DFT results

[DFT-r2SCAN] Au₁₄SnSb (space group Amm2), 119Sn Mössbauer spectrum: isomer shift against CaSnO3 or SnO2 (Sn) = 2.30 mm/s, quadrupole splitting (Sn) = -0.60 mm/s, field gradient Vzz (Sn) = 7.10 ×10²¹ V/m², field gradient's asymmetry (Sn) = 0.33
[DFT-r2SCAN] Ca₈Al₂Sn (space group Immm), 119Sn Mössbauer spectrum: isomer shift against CaSnO3 or SnO2 (Sn) = 1.77 mm/s, quadrupole splitting (Sn) = -0.58 mm/s, field gradient Vzz (Sn) = 6.95 ×10²¹ V/m², field gradient's asymmetry (Sn) = 0.16
[DFT-r2SCAN] Ba₈Sn₂P (space group C2/m), 119Sn Mössbauer spectrum: isomer shift against CaSnO3 or SnO2 (Sn) = 1.93 mm/s, quadrupole splitting (Sn) = -0.79 mm/s, field gradient Vzz (Sn) = 8.83 ×10²¹ V/m², field gradient's asymmetry (Sn) = 0.68
[DFT-r2SCAN] ordered Ni₃Sn₀.₅Si₀.₅ (space group P4/mmm), 119Sn Mössbauer spectrum: isomer shift against CaSnO3 or SnO2 (Sn) = 1.45 mm/s, quadrupole splitting (Sn) = -0.29 mm/s, field gradient Vzz (Sn) = 3.54 ×10²¹ V/m², field gradient's asymmetry (Sn) = 0.00
[r2SCAN+rVV10] InSnSe3 (space group P-31m), 119Sn Mössbauer spectrum: isomer shift against CaSnO3 or SnO2 (Sn) = 1.77 mm/s, quadrupole splitting (Sn) = 0.91 mm/s, field gradient Vzz (Sn) = -10.9 ×10²¹ V/m², field gradient's asymmetry (Sn) = 0.00
[DFT-r2SCAN] SmCuSn (space group P6₃/mmc), 119Sn Mössbauer spectrum: isomer shift against CaSnO3 or SnO2 (Sn) = 1.67 mm/s, quadrupole splitting (Sn) = -0.12 mm/s, field gradient Vzz (Sn) = 1.44 ×10²¹ V/m², field gradient's asymmetry (Sn) = 0.00
[DFT-r2SCAN] MgIr₂Sn (space group P4/mmm), 119Sn Mössbauer spectrum: isomer shift against CaSnO3 or SnO2 (Sn) = 1.10 mm/s, quadrupole splitting (Sn) = -0.17 mm/s, field gradient Vzz (Sn) = 2.09 ×10²¹ V/m², field gradient's asymmetry (Sn) = 0.00
[DFT-r2SCAN] ZrSnS₂ (space group P6₃/mmc), 119Sn Mössbauer spectrum: isomer shift against CaSnO3 or SnO2 (Sn) = 3.17 mm/s, quadrupole splitting (Sn) = -1.04 mm/s, field gradient Vzz (Sn) = 12.6 ×10²¹ V/m², field gradient's asymmetry (Sn) = 0.00